Calculated properties

Within DFT (PBEsol), tetragonal VAuZn₂ (#123) is found to have a cell volume (Z = 1) of 57.49 Å³.
rhombohedral NaInSe₂ (#166) was studied in DFT (PBEsol), where its unit-cell volume (hexagonal axes) equals 285.6 Å³ and its number of formula units Z equals 3.
Mn3Ni5 (Cmmm) was studied in DFT (r2SCAN), where its volume of the unit cell equals 183.8 Å³ and its number of formula units Z equals 2.
tetragonal SrMg₅N₂Sb₂ (#139) was studied in PET-OMAD-S (machine-learned potential), where its volume of the conventional unit cell equals 362.0 Å³, its number of formula units Z equals 2 and its volume per atom equals 18.10 Å³.
tetragonal Rb₂Ni₂F₇ (#123) was studied in r²SCAN+U, where its unit-cell volume (Z = 1) equals 158.2 Å³ and its volume per atom equals 14.38 Å³.
Within DFT (PBEsol), Heusler LiAg₂Sn (#225) is found to have a conventional cell volume of 281.0 Å³, a number of formula units Z of 4 and a volume per atom of 17.56 Å³.
Within DFT (r2SCAN), monoclinic CaAl₂SiO₆ (#14) is found to have a unit cell volume of 421.6 Å³ and a number of atoms in the cell of 40.
Within PET-OMat-S (machine-learned potential), Pt2Al3 (P-3m1) is found to have a volume of the unit cell of 81.41 Å³ and a number of formula units Z of 1.
Hf3Zr3N4O6 (Cm) was studied in DFT (r2SCAN), where its unit-cell volume equals 449.4 Å³, its number of formula units Z equals 2 and its volume per atom equals 14.04 Å³.
Ru3Ir (Pmm2) was studied in DFT (PBEsol), where its unit cell volume equals 53.96 Å³ and its number of atoms in the cell equals 4.
Within r²SCAN+U, monoclinic GdNiO₂ (#12) is found to have a unit-cell volume of 128.5 Å³ and a number of formula units Z of 2.
Within DFT (PBEsol), orthorhombic Sc₃AsS₂ (#71) is found to have a volume of the conventional unit cell of 216.5 Å³, a number of atoms in the cell of 12 and a volume per atom of 18.04 Å³.
Within r²SCAN+rVV10, monoclinic TlAl₃Te₅ (#8) is found to have a unit cell volume of 615.1 Å³ and a number of formula units Z of 2.
Within RPBE, bcc iron is found to have a cell volume (2 atoms) of 23.60 Å³ and a volume per atom of 11.80 Å³.
Within DFT (r2SCAN), orthorhombic YCr₆Ge₆ (#38) is found to have a conventional cell volume (26 atoms) of 411.3 Å³.
monoclinic ordered SnHg₂Se₁.₅Te₁.₅ (#8) was studied in DFT (PBEsol), where its unit-cell volume (24 atoms) equals 622.3 Å³ and its volume per atom equals 25.93 Å³.